Calculated properties

At the r2SCAN with HSE06 band edges level, Mg(Y) in 4M-yttrium selenide fluoride (2e Wyckoff site, (x, y, z) = (0.54, 0.25, 0.37)) (remark: further charges may be stable) shows a (0/-) thermodynamic transition level above the valence band edge of 0.39 eV and a (0/-) thermodynamic transition level below the conduction band edge of 2.67 eV. According to r2SCAN+U, cobalt metaborate (C2/c, No. 15) (at T = 300 K) has an a-axis lattice thermal conductivity of 12 W m-1 K-1, a b-direction phonon thermal conductivity k_ph of 13 W m-1 K-1 and a phonon thermal conductivity parallel to c of 20 W m-1 K-1.